Calculations on KB3S5 (P1) (+2.4% uniaxial strain along [010]) with BEEF-vdW yield a calculated minimum direct band gap of 2.772 eV. With r2SCAN meta-GGA, we obtain for chlorine on the oxygen site in melt-quenched amorphous HfO₂ (mean of the individual site values) (remark: the same calculation in HSE06 failed its lab check; a learned potential made the glass) a trap level Et − Ev (0/+) of 3.93 eV, an acceptor ionization energy (-/0) of 3.81 eV and a trap level Et − Ev (-/+) of 3.87 eV. Calculations on magnesium aluminate (#160) with r2SCAN meta-GGA yield a mh (∥ ab) of 6.5 m_e and a hole effective mass along [001] of 7.9 m_e. Calculations on Ge₂Bi₂S₅ (#8) with evGW0@r²SCAN yield a calculated VBM–CBM gap of 0.90 eV.